Simulation summary

Compound & Space group & Theory & Maximum phonon energy [meV] \\
\hline
NbSe3 & P21/m & DFT-PBEsol & 39 \\